With PBE, we obtain for the Co-Cu-Sn compound Co₃Cu₃Sn₂ (R3m, #160) a volume of the conventional unit cell (hexagonal axes, 24 atoms) of 330.2 Å³ and a volume per atom of 13.76 Å³.
With PBE, we obtain for NaZnSb (P4/nmm) a volume of the conventional unit cell of 150.3 Å³ and a number of atoms in the cell of 6.
With PBE, we obtain for Ba2ZrSnO6 (P4/mmm) a volume of the conventional unit cell (10 atoms) of 151.7 Å³ and a volume per atom of 15.17 Å³.
Calculations on La3As2 (C2/m) with PBEsol yield a volume of the conventional unit cell of 324.1 Å³ and a number of atoms in the cell of 10.